First-principles data

HSE06 run on H6Mn2PaTa in R-3m, no. 166 finished: maximum absolute local magnetic moment on Pa (atomic-sphere integration) = 0.85 Bohr magnetons, maximum absolute local magnetic moment on Mn (atomic-sphere integration) = 0.64 Bohr magnetons, maximum absolute local magnetic moment on Ta (atomic-sphere integration) = 0.11 Bohr magnetons
r2SCAN run on Ag2F8RhSr in P2/m, no. 10 finished: 46 component of the elastic stiffness tensor in Voigt notation = -2.1 GPa
r2SCAN run on GeIr5Sc2Si2 in P4/mbm, no. 127 finished: average Bader charge of Sc = 1.71 e, average Bader charge of Ir = -1.29 e, average Bader charge of Ge = 0.43 e, average Bader charge of Si = 1.30 e
r2SCAN run on CoCrGaRu in F-43m, no. 216, 99Ru Mössbauer spectrum finished: Ru isomer shift δ (vs. Ru metal) = -0.21 mm/s, nuclear quadrupole coupling constant of ruthenium = -0.08 mm/s, EFG tensor eigenvalue Vzz for Ru = -1.06 ×10²¹ V/m², EFG asymmetry parameter η at the Ru site = 0.00